Tm on Au's site in AuOF (R-3) was studied in r2SCAN with HSE06 band edges (remark: 4f levels left out), where its charge-state transition level (1+/0) referenced to the VBM equals 0.84 eV and its charge-state transition level (1+/0) under the CBM equals 2.39 eV. A hydrogen interstitial defect in B2S4Sr (P21/c, No. 14) was studied in r2SCAN with HSE06 band edges, where its charge-state transition level (1+/1-) referenced to the VBM equals 1.45 eV and its charge-state transition level (1+/1-) under the CBM equals 2.38 eV.